Computed values

At the r2SCAN level, hexagonal CaAl2O4 (calcium monoaluminate) in P63 (remark: signs depend on the cell's orientation) shows a r33^el of -0.20 pm/V, a r51^el of 0.00 pm/V, a r41^el of 0.00 pm/V and a r13^el of 0.00 pm/V.

According to r2SCAN, Mg2Re4Si5 in Ibam has a theoretical bandgap of 0.00 eV.

At the r2SCAN level, monoclinic CNb4Te5 in C2/m shows a C44 of 36.9 GPa, a C55 of 32.3 GPa, a C66 of 37.1 GPa, a C15 of -2.8 GPa, a C25 of -9.1 GPa and a C35 of -15.5 GPa.

According to vdW-DF-cx, tetragonal LuNi2B2C (lutetium nickel borocarbide) in I4/mmm has a compression modulus of 202 GPa.

At the r2SCAN level, Sr3Zn8Ga3 in C2/m shows a Fermi-level density of states of 0.36 per eV per atom.

At the r2SCAN level, trigonal ZnGeF6 (zinc fluorogermanate) in P-31c (temp. 600 K) shows a phonon frequency below which 50% of the heat is carried for a grain size of 100 nm of 68 1/cm and a phonon frequency below which 90% of the heat is carried for a grain size of 100 nm of 230 1/cm.

At the r2SCAN level, tetragonal Ge2NaPd2 in I4/mmm shows a distance between the nearest palladium and germanium atoms of 2.49 Å and a distance between the nearest sodium and germanium atoms of 3.27 Å.

At the r²SCAN+rVV10 level, triclinic C14H11EuN2O11 in P-1 shows a magnetic moment of 0.15 Bohr magnetons per atom.

According to TPSS, hexagonal VTe2 (vanadium(IV) telluride) in P-6m2 (remark: doubtful: it includes the strain energy of another functional's geometry) has a ΔH_f of -0.31 eV atom⁻¹.

According to HSE06, monoclinic Na2OP2Pt2S7 in Cm (remark: doubtful: it includes the strain energy of another functional's geometry) has a formation energy referenced to the I4/mcm phases of NaPtPS4 and NaPtPO4 of 12.92 meV atom⁻¹.

According to r2SCAN, monoclinic Mg3Sc2Zn3 in Pm has a Bader partial charge averaged over Sc sites of 1.32 e, a Bader partial charge averaged over Mg sites of 1.24 e and a Bader partial charge averaged over Zn sites of -2.12 e.

According to r2SCAN, hexagonal CoLaZn in P-62m has a distance between the nearest cobalt and zinc atoms of 2.56 Å and a distance between the nearest lanthanum and cobalt atoms of 2.93 Å.

According to r²SCAN+rVV10, C22H12N2 in P21/c has a ΔE_hull of 292 meV atom⁻¹, a cohesive energy E_c of 5.60 eV atom⁻¹ and a mass per unit volume of 1.44 g/cc.

At the r2SCAN level, CaAg4Ga2 in P42/mnm shows an EFG V_zz (Ga) of 3.82 ×10²¹ V/m², an EFG asymmetry parameter η at the Ga site of 0.64, a Ga quadrupolar coupling constant C_Q (absolute value) of 15.8 MHz and a max. NQR freq. (Ga) of 8.42 MHz.

According to r2SCAN, orthorhombic Gd5O12Y3 in I212121 (temp. 600 K) has an a-axis lattice thermal conductivity of a single 100 nm grain of 3.1 W m⁻¹ K⁻¹, a b-axis lattice thermal conductivity of a single 100 nm grain of 3.2 W m⁻¹ K⁻¹ and an intragranular κ_lat along the c axis (grain size 100 nm) of 3.0 W m⁻¹ K⁻¹.

According to r2SCAN, cubic Fe3Al (triiron aluminide) in Fm-3m has an interband contribution to ε_2 at 0.5 eV of 9.8, an interband contribution to ε_2 at 0.75 eV of 9.7, an interband contribution to ε_2 at 1 eV of 15, an interband contribution to ε_2 at 1.25 eV of 17, an interband contribution to ε_2 at 1.5 eV of 17 and an interband contribution to ε_2 at 2 eV of 20.

At the MACE-MPA-0 (machine-learned potential) level, a neutral Co-on-Ni antisite in MgCoNi2C in P4/mmm (30-atom cell, from the pure elements) shows an energy of formation of 0.18 eV.

According to r2SCAN, a-Mo0.77Si0.23 (remark: a learned potential made the glass; not converged) has a Seebeck coefficient (300 K) of 0.3 μV/K.

According to r²SCAN+rVV10, triclinic C14H14BrF3O2 in P-1 has a mean Bader basin volume V_Bader of C of 9.0 Å³, a mean Bader basin volume V_Bader of H of 6.2 Å³, a mean Bader basin volume V_Bader of O of 14.3 Å³, a mean Bader basin volume V_Bader of Br of 37.2 Å³ and a mean Bader basin volume V_Bader of F of 14.7 Å³.

At the r²SCAN+rVV10 level, Fm-3m TaN(100) on Pm-3m SrTiO3(100) shows a smallest cross-interface atomic separation of 2.06 Å and an interfacial dipole of -0.78 eV.

According to r2SCAN, a hexagonal La5P12Ru19(11-20) slab in P-62m (outermost layer 2 P, subsurface 2 Ru) has an E_vac − E_F of 4.92 eV.

At the HSE06 level, triclinic F2O2Rb in P-1 shows a theoretical E_g (direct) of 2.36 eV.

At the HSE06 level, a hexagonal GaLaPt2(11-20) slab in P63/mmc (10.9 Å thick) shows a theoretical bandgap of 0.00 eV.

At the AMSET (on r²SCAN's bands) level, tetragonal AgInMg2Te4 in I-4 (light: sun, lifetime: 1, gap: HSE06, bands: semilocal) shows an electron mobility μ_n in the solar cell of 281.5 cm²/Vs and a hole mobility in the cell of 41.2 cm²/Vs.